Simulation summary

| Compound | Space group | Theory | Hole mass within layers [m_e] | Hole density of states mass [m_e] | Effective density of valence states at 300 K [per cm³] | Distance to the next valence band of its spin [eV] | Distance to the valence top of the other spin [eV] |
|---|---|---|---|---|---|---|---|
| V2CuF12 | P-1 | r2SCAN+rVV10 | 24 | 13 | 1.2e+21 | 0.86 | 0.83 |
| CrYBr6 | C2 | r2SCAN+U+rVV10 | 3.8 | 2.9 | 1.2e+20 | 0.06 | 0.08 |
| C5H14N2O7Se2V | P2_1 | r2SCAN+rVV10 | 1.8 | 2.6 | 1e+20 | 0.19 | 2.01 |